ordered AuMg0.5Zn0.5 (P4/mmm) by DFT (r2SCAN) -> heat of formation -0.4 eV per atom
Al3B3As4Sb2 (P3m1), ε_biax = -0.75% in the (0001) plane by SG4 (remark: without LO-TO splitting) -> highest Γ-point phonon frequency 619 cm-1
La2Ru3Si (R-3m) by DFT (r2SCAN) -> bulk modulus 140 GPa
V2Fe3Ge2 (R3m), T = 600 K by DFT (r2SCAN) -> a-axis κ_ph within one 100 nm crystallite 7.0 W/(m K), lattice thermal conductivity along the b axis within a single 100 nm grain 7.0 W/(m K), κ_L along c in a single 100 nm grain 6.2 W/(m K)
Ca2YAsSe2 (Immm), bands: hse06, direction: fastest, kelvin: 300, field: 100, length: 50 by ensemble Monte Carlo (on r2SCAN's valleys corrected by HSE06) (remark: still rising where the simulation ends) -> maximum of the electron velocity–field curve 1.15 10⁷ cm/s
Zr4NbRh3 (P4/mmm) by DFT (r2SCAN) -> 4d-projected local density of states at the Fermi level per eV per zirconium atom 0.65, 4d-projected local density of states at the Fermi level per eV per niobium atom 1.29, 4d-projected local density of states at the Fermi level per eV per rhodium atom 0.45
K3Sr2NpO6 (C2/m) by DFT (r2SCAN) -> computed direct gap E_g^dir 1.21 eV, computed band gap with SOC 0.99 eV
BiGaS3 (Ama2) by r2SCAN + spin-orbit coupling -> thermopower of the undoped material at 900 K assuming DOS-proportional scattering -798 μV K⁻¹
SrLaPSe (R3m) by r2SCAN + spin-orbit coupling -> valence-band split-off energy 0.16 eV, valence-band spin-splitting energy 0.00 meV, conduction-band spin splitting 0.00 meV, conduction band spin splitting parameter α_c 0.11 eV Å
Ni2Co3Te3O16 (Cm) by hybrid DFT (HSE06) -> maximum absolute local magnetic moment on Co (atomic-sphere integration) 2.59 μB, maximum absolute local magnetic moment on Ni (atomic-sphere integration) 1.71 μB, maximum absolute local magnetic moment on O (atomic-sphere integration) 0.20 μB
Ca3CoC4 (C2/m) by DFT (r2SCAN) -> plasma frequency 2.31 eV, rms electron group velocity at E_F 4.35 ×10⁵ m/s, ρ_0λ product 40.7 ×10⁻¹⁶ Ω m², smallest intraband plasma frequency 0.87 eV, ħω_p (max) 3.33 eV, ρλ product along the best axis 19.7 ×10⁻¹⁶ Ω m²
C4H8ClN (P21/c) by r2SCAN+rVV10 shifted to the HSE06 gap -> principal refractive index at 589 nm (axis inclined 19° to c) 1.55, b-axis refractive index at 589 nm 1.58, principal refractive index at 589 nm (14° from a) 1.76
WP4O12 (C2/c) by r2SCAN+U shifted to the HSE06 gap -> principal refractive index at 589 nm (axis inclined 50° to c) 1.68, b-axis refractive index at 589 nm 1.71, principal refractive index at 589 nm (24° from a) 1.75
LaPd2Sb (R-3m) by DFT (r2SCAN) -> density of states at the Fermi level 0.35 per eV per atom
CuMg30AlO32 (P4/mmm) by DFT (r2SCAN) -> bulk modulus 168 GPa
Cu3Au(110) (Pm-3m) on top of B6As(10-11) (R-3m) by r2SCAN+rVV10 -> shortest nearest-neighbour distance across the interface 2.13 angstrom, interfacial dipole -0.94 eV
ZnGa2Se4 (P-42m), at 300 K by DFT (r2SCAN) -> median free path of the heat carriers 86 nm, v_median of heat-carrying phonons 2.1 km/s, median lifetime of heat-carrying phonons 37 ps
Ba4Zr3O10 (I4/mmm) by an optimally tuned hybrid (PBE-based) -> tuned short-range exact-exchange mixing parameter 24.1 %, spatial spread of the Wannier orbital on which the hybrid functional is tuned 1.74 Å²
LiBeBi (P63mc) by DFT (PBEsol) -> wavenumber of the lowest-lying optical phonon at the Brillouin zone centre (negative if imaginary) 64.46 cm-1
TeSe2 (C2) by r2SCAN+rVV10 and r2SCAN -> electron–LO-phonon coupling constant α_e 0.150, polaron binding energy E_pol (electron) 2.4 meV, effective mass of the electron polaron 0.15 m0, mean polar LO phonon energy 16 meV
MnRhGe (P63/mmc) by DFT (r2SCAN) -> average volume of manganese atoms by Bader partitioning 11.0 Å³, average volume of rhodium atoms by Bader partitioning 17.6 Å³, average volume of germanium atoms by Bader partitioning 14.6 Å³
RbSrBiBr6 (P-31c) by r2SCAN+rVV10 shifted to the HSE06 gap -> static refractive index n(0) 1.87, ε_∞ 3.51, 589 nm refractive index 1.94, Δn(λ → ∞) 0.010, double refraction for 589 nm light 0.012, Abbe coefficient 18
Sr3MnN3 (P63/m), B substituting for N, 1 in 12 by WC (remark: doubtful: it includes the strain energy of another functional's geometry) -> substitutional energy 3.4 eV
non-crystalline Si35B6.7O15.2N43.2 by r2SCAN+rVV10 (remark: a learned potential made the glass) -> high-frequency dielectric constant 3.61, static dielectric constant ε_0 7.10